Co<sub>4</sub>NbTi in F-43m, cubic / DFT (r2SCAN) / elastic shear modulus 79.1 GPa / elastic modulus (E) 209 GPa / Poisson's ratio σ 0.32 / density 8.23 g/cm3 / modulus of hydrostatic compression 197 GPa / universal elastic anisotropy index 0.88
NbZrF<sub>6</sub> in Fm-3m, cubic / DFT (r2SCAN) / elastic shear modulus 22 GPa / elastic modulus (E) 61 GPa
Y4AsSe3 in Pm-3m / DFT (r2SCAN) / elastic shear modulus 46.4 GPa / elastic modulus (E) 118 GPa / Poisson's ratio σ 0.27 / density 5.76 g/cm3 / modulus of hydrostatic compression 84.7 GPa / universal elastic anisotropy index 1.8
Mn<sub>3</sub>YBa<sub>4</sub>O<sub>12</sub> in R-3m, rhombohedral / r2SCAN+U / elastic shear modulus 48.1 GPa / elastic modulus (E) 127 GPa / Poisson's ratio σ 0.32 / density 5.95 g/cm3 / modulus of hydrostatic compression 118 GPa / universal elastic anisotropy index 0.90
Os<sub>4</sub>Ho<sub>3</sub>Si<sub>13</sub> in Pm-3n, cubic / DFT (r2SCAN) / elastic shear modulus 94.5 GPa / elastic modulus (E) 235 GPa / Poisson's ratio σ 0.24 / density 8.01 g/cm3 / modulus of hydrostatic compression 153 GPa / universal elastic anisotropy index 0.00
Zn<sub>7</sub>PdCa<sub>2</sub> in P-4m2, tetragonal / DFT (r2SCAN) / elastic shear modulus 20.8 GPa / elastic modulus (E) 56.6 GPa / Poisson's ratio σ 0.36 / density 5.80 g/cm3 / modulus of hydrostatic compression 67.0 GPa / universal elastic anisotropy index 0.38
PdYGe in Imm2, orthorhombic / DFT (r2SCAN) / elastic shear modulus 46 GPa / elastic modulus (E) 121 GPa
Bi<sub>2</sub>CoTi<sub>6</sub> in P-62m, hexagonal / DFT (r2SCAN) / elastic shear modulus 54.8 GPa / elastic modulus (E) 140 GPa / Poisson's ratio σ 0.28 / density 7.69 g/cm3 / modulus of hydrostatic compression 106 GPa / universal elastic anisotropy index 0.21
Ag<sub>5</sub>MgSc<sub>6</sub> in Immm, orthorhombic / DFT (r2SCAN) / elastic shear modulus 33.4 GPa / elastic modulus (E) 88.0 GPa / Poisson's ratio σ 0.32 / density 5.67 g/cm3 / modulus of hydrostatic compression 80.8 GPa / universal elastic anisotropy index 1.0
Sn<sub>6</sub>Nb<sub>6</sub>La in P6/mmm, hexagonal / DFT (r2SCAN) / elastic shear modulus 81.0 GPa / elastic modulus (E) 200 GPa / Poisson's ratio σ 0.23 / density 8.27 g/cm3 / modulus of hydrostatic compression 125 GPa / universal elastic anisotropy index 0.01
Li3In3Rh4F24 in R-3 / DFT (PBEsol) / elastic shear modulus 27 GPa / elastic modulus (E) 65 GPa
PdRhV<sub>2</sub> in P4/mmm, tetragonal / DFT (r2SCAN) / elastic shear modulus 97.4 GPa / elastic modulus (E) 250 GPa / Poisson's ratio σ 0.29 / density 9.33 g/cm3 / modulus of hydrostatic compression 194 GPa / universal elastic anisotropy index 1.1
Al<sub>5</sub>ZrY<sub>4</sub> in P4/mmm, tetragonal / DFT (r2SCAN) / elastic shear modulus 28.8 GPa / elastic modulus (E) 76.1 GPa / Poisson's ratio σ 0.32 / density 4.28 g/cm3 / modulus of hydrostatic compression 70.9 GPa / universal elastic anisotropy index 16
Hg<sub>4</sub>Te<sub>3</sub>S in R3m, rhombohedral / r2SCAN+rVV10 / elastic shear modulus 12.2 GPa / elastic modulus (E) 33.7 GPa / Poisson's ratio σ 0.38 / density 7.81 g/cm3 / modulus of hydrostatic compression 45.7 GPa / universal elastic anisotropy index 1.9
Al<sub>4</sub>AgRhY<sub>2</sub> in Amm2, orthorhombic / DFT (r2SCAN) / elastic shear modulus 52.4 GPa / elastic modulus (E) 132 GPa / Poisson's ratio σ 0.26 / density 5.36 g/cm3 / modulus of hydrostatic compression 89.1 GPa / universal elastic anisotropy index 0.73
RbCu2SbSe4 in P3121 / DFT (r2SCAN) / elastic shear modulus 20 GPa / elastic modulus (E) 51 GPa
Bi<sub>2</sub>ScCa in R-3m, rhombohedral / r2SCAN+rVV10 / elastic shear modulus 15.2 GPa / elastic modulus (E) 41.3 GPa / Poisson's ratio σ 0.36 / density 6.96 g/cm3 / modulus of hydrostatic compression 47.3 GPa / universal elastic anisotropy index 7.8
AlSc<sub>6</sub>Te<sub>2</sub> in P-62m, hexagonal / DFT (r2SCAN) / elastic shear modulus 41.6 GPa / elastic modulus (E) 105 GPa / Poisson's ratio σ 0.26 / density 4.45 g/cm3 / modulus of hydrostatic compression 70.6 GPa / universal elastic anisotropy index 0.27
Be<sub>6</sub>Cu in R-3, rhombohedral / DFT (r2SCAN) / elastic shear modulus 93 GPa / elastic modulus (E) 228 GPa
Al<sub>2</sub>Zr<sub>5</sub>Te<sub>2</sub> in Cmce, orthorhombic / DFT (r2SCAN) / elastic shear modulus 50.5 GPa / elastic modulus (E) 131 GPa / Poisson's ratio σ 0.29 / density 6.44 g/cm3 / modulus of hydrostatic compression 105 GPa / universal elastic anisotropy index 0.75
Sn<sub>4</sub>NiCoLa<sub>2</sub> in Amm2, orthorhombic / DFT (r2SCAN) / elastic shear modulus 39.7 GPa / elastic modulus (E) 102 GPa / Poisson's ratio σ 0.28 / density 7.61 g/cm3 / modulus of hydrostatic compression 77.0 GPa / universal elastic anisotropy index 0.20
MnEr<sub>6</sub>Te<sub>2</sub> in P-62m, hexagonal / r2SCAN+rVV10 / elastic shear modulus 36.1 GPa / elastic modulus (E) 90.7 GPa / Poisson's ratio σ 0.26 / density 9.34 g/cm3 / modulus of hydrostatic compression 61.3 GPa / universal elastic anisotropy index 0.47
Al<sub>9</sub>Au<sub>2</sub>Ba<sub>3</sub> in Immm, orthorhombic / DFT (r2SCAN) / elastic shear modulus 36.0 GPa / elastic modulus (E) 87.5 GPa / Poisson's ratio σ 0.21 / density 5.11 g/cm3 / modulus of hydrostatic compression 47.7 GPa / universal elastic anisotropy index 0.47
Au<sub>4</sub>Ag in I4/m, tetragonal / r2SCAN+rVV10 / elastic shear modulus 27 GPa / elastic modulus (E) 77 GPa
Cs2AsTe3 in P21/c / r2SCAN+rVV10 / elastic shear modulus 7 GPa / elastic modulus (E) 18 GPa
Cu<sub>5</sub>La<sub>4</sub>BaO<sub>12</sub> in P4/m, tetragonal / DFT (r2SCAN) / elastic shear modulus 48.4 GPa / elastic modulus (E) 129 GPa / Poisson's ratio σ 0.34 / density 6.92 g/cm3 / modulus of hydrostatic compression 130 GPa / universal elastic anisotropy index 0.96
Ni<sub>7</sub>Mn<sub>4</sub>Si<sub>6</sub> in Im-3m, cubic / DFT (r2SCAN) / elastic shear modulus 88 GPa / elastic modulus (E) 222 GPa
SrB<sub>2</sub>S<sub>4</sub> in R-3, rhombohedral / DFT (r2SCAN) / elastic shear modulus 11 GPa / elastic modulus (E) 29 GPa
MnFePd6 in P4/mmm / DFT (r2SCAN) / elastic shear modulus 66 GPa / elastic modulus (E) 177 GPa
BaB<sub>12</sub>H<sub>12</sub> in P31c, trigonal / DFT (r2SCAN) / elastic shear modulus 9.1 GPa / elastic modulus (E) 23.3 GPa / Poisson's ratio σ 0.29 / density 1.71 g/cm3 / modulus of hydrostatic compression 18.4 GPa / universal elastic anisotropy index 0.11
Mg<sub>3</sub>Eu<sub>4</sub>H<sub>14</sub> in P-62m, hexagonal / DFT (r2SCAN) / elastic shear modulus 31.6 GPa / elastic modulus (E) 77.3 GPa / Poisson's ratio σ 0.22 / density 4.63 g/cm3 / modulus of hydrostatic compression 46.3 GPa / universal elastic anisotropy index 0.20
Bi<sub>5</sub>Sn<sub>2</sub>Ba<sub>4</sub> in P2/m, monoclinic / r2SCAN+rVV10 / elastic shear modulus 17.3 GPa / elastic modulus (E) 44.9 GPa / Poisson's ratio σ 0.29 / density 7.37 g/cm3 / modulus of hydrostatic compression 36.2 GPa / universal elastic anisotropy index 0.44